Pd2Cu3Ga8 (Cmmm) by r²SCAN => unit cell volume 409.4 Å³, number of atoms in the cell 26
Si2I3Br2 (P-1) by r2SCAN+D4 => unit cell volume 543.6 Å³, number of formula units Z 2, volume per atom 38.83 Å³